Calculations on Cs₃GdSe₃ [#176] with r2SCAN+rVV10 yield a magnetic moment per formula unit of 7.0 μB. Calculations on Cd₂V₃O₈ [#12] with r2SCAN (remark: another spin order may be lower) yield a magnetic moment per formula unit of 3.00 μB. With HSE06, we obtain for Mn₃Pt₂Fe₃ [#166] (remark: not the ground state; doubtful: the run may have ended in a false, metastable or unconverged electronic or spin state) a magnetic moment per formula unit of 17.71 μB. Calculations on Sr₂CuFeO₃S [#129] with MGGAC (remark: other calculations of this phase find no net moment) yield a magnetic moment per formula unit of 4.89 μB.